Calculated properties

zinc-blende ZnSe (space group F-43m) by HSE06 hybrid DFT => unit cell volume (8 atoms) 185.4 Å³
ordered Hf0.5Zr0.5O2 (space group Pban) by GGA-PBEsol => conventional cell volume 131.3 Å³, number of atoms in the cell 12
K3AgS2 (space group Ibam) by r2SCAN meta-GGA => volume of the unit cell (24 atoms) 759.8 Å³
CoPt6Fe5 (space group Cmmm) by GGA-PBEsol => cell volume 320.0 Å³, number of atoms in the cell 24
Ba2MoN2 (space group P63/m) by r2SCAN meta-GGA => unit-cell volume 696.0 Å³, number of atoms in the cell 30
AlSbSiO6 (space group Pna2_1) by r²SCAN+rVV10 => unit cell volume (36 atoms) 372.2 Å³
GaB5N3P3 (space group Amm2) by PBE+D3(BJ) => unit cell volume 312.1 Å³, number of atoms in the cell 24, volume per atom 13.00 Å³
LaSF (space group R-3m) by r2SCAN meta-GGA => unit cell volume (hexagonal axes) 418.7 Å³, number of atoms in the cell 18, volume per atom 23.26 Å³
Ca2Tb2Se5 (space group P-3m1) by r²SCAN+rVV10 => unit cell volume 245.3 Å³, number of atoms in the cell 9, volume per atom 27.26 Å³
CuBr2Cl4 (space group P-1) by GGA-PBE => cell volume V 270.0 Å³, number of formula units Z 1
NaGe2 (space group P-3m1) by GGA-PBEsol => volume of the conventional unit cell (3 atoms) 69.61 Å³
γ-InSe (space group R3m) by rVV10 => unit cell volume (hexagonal axes) 367.8 Å³, number of atoms in the cell 12
Ti4Co3IrAs4 (space group P-43m) by LDA+U => cell volume 171.7 Å³, number of atoms in the cell 12
Co3B (space group Pnma) by r2SCAN meta-GGA => volume of the unit cell (Z = 4) 147.7 Å³
BaSr3Pd (space group I4mm) by GGA-PBEsol => volume of the conventional unit cell (Z = 2) 448.1 Å³
GaAlO3 (space group R-3) by GGA-PBE => unit cell volume (hexagonal axes) 281.1 Å³, number of atoms in the cell 30, volume per atom 9.369 Å³